Computed values

Within r2SCAN+rVV10 with HSE06 band edges, P4/nmm WO3(001) on P21 HfZrO4(001) [ferroelectric hafnia (100)] is found to have a valence band offset (film relative to the substrate) of -1.34 eV and a conduction band offset (film relative to the substrate) of -5.39 eV.
the rhombohedral Ga<sub>3</sub>PO<sub>7</sub>(11-20)/hexagonal AgAlO<sub>2</sub>(11-20) heterojunction was studied in r2SCAN+rVV10 with HSE06 band edges, where its valence band offset (film relative to the substrate) equals -2.09 eV and its conduction band offset (film relative to the substrate) equals 0.503 eV.
Within r2SCAN+rVV10 with HSE06 band edges, the orthorhombic RuAs<sub>2</sub>(001)/rhombohedral Cs<sub>2</sub>O(0001) heterojunction is found to have a valence band offset (film relative to the substrate) of -0.115 eV and a conduction band offset (film relative to the substrate) of -1.38 eV.
Within r2SCAN+rVV10 with HSE06 band edges, the orthorhombic P(010)/cubic RuTe<sub>2</sub>(110) heterojunction is found to have a valence band offset (film relative to the substrate) of 0.855 eV and a conduction band offset (film relative to the substrate) of 0.547 eV.
the cubic YNiSb(110)/cubic SrS(100) heterojunction was studied in r2SCAN+rVV10 with HSE06 band edges, where its valence band offset (film relative to the substrate) equals 2.33 eV and its conduction band offset (film relative to the substrate) equals -0.69 eV.
the monoclinic SrBiO<sub>3</sub>(10-1)/monoclinic BaBiO<sub>3</sub>(10-1) heterojunction was studied in r2SCAN+rVV10 with HSE06 band edges, where its valence band offset (film relative to the substrate) equals -0.33 eV and its conduction band offset (film relative to the substrate) equals 0.17 eV.
the rhombohedral Al<sub>2</sub>O<sub>3</sub>(0001)/trigonal Ge<sub>2</sub>As<sub>2</sub>Te<sub>5</sub>(0001) heterojunction was studied in r2SCAN+rVV10 with HSE06 band edges, where its valence band offset (film relative to the substrate) equals -1.91 eV and its conduction band offset (film relative to the substrate) equals 5.83 eV.
the monoclinic NiWO<sub>4</sub>(120)/cubic BN(110) heterojunction was studied in r2SCAN+rVV10 with HSE06 band edges, where its valence band offset (film relative to the substrate) equals -0.808 eV and its conduction band offset (film relative to the substrate) equals -2.71 eV.